First-principles data

crystal & symmetry & theory & result \\
\hline
MgZnTe2 & P-4m2 & PBE+D3 & unit cell volume 123.1 Å³; number of atoms in the cell 4; volume per atom 30.77 Å³ \\
MgNiO2 & P4/mmm & r²SCAN+U & unit-cell volume (Z = 1) 36.72 Å³ \\